Simulation summary

| compound | space group | system | theory | result |
|---|---|---|---|---|
| cesium aluminum sulfide (Cs4Al2S5) | P-1, triclinic | - | HSE06 | calculated smallest direct gap 4.09 eV; calculated electronic band gap Eg with SOC included 4.09 eV |
| BeZnAsI | Pna21 | (010) surface, against: water | r2SCAN+rVV10 | E_vac − E_VBM (semilocal DFT) 5.62 eV; surface electron affinity (semilocal DFT) 3.05 eV |